Q: What does DFT (r2SCAN) give for Cu6Zn3As4S12 (space group P1)?
A: The unit cell volume is 478.2 Å³ and the number of formula units Z is 1.

Task: estimate the DFT (PBEsol) result for CoPt2Al4 (space group C2/m).
Answer: unit cell volume 203.1 Å³ and number of formula units Z 2